First-principles data

| compound | space group | functional | result | measured |
|---|---|---|---|---|
| PbZrO₃ | R3̄c | HSE06+BSE | n at 589 nm including e–h interaction 2.640 | PbZrO3 (Pbam): refractive index = 2.2 (at 589 nm, greatest principal value) |
| Ta5Mo | C2/m | DFT-r2SCAN | elastic stiffness constant C44 58.1 GPa; elastic stiffness constant C55 68.6 GPa; elastic stiffness constant C66 65.4 GPa; elastic stiffness constant C15 1.3 GPa; elastic stiffness constant C25 2.3 GPa; elastic stiffness constant C35 -4.4 GPa | - |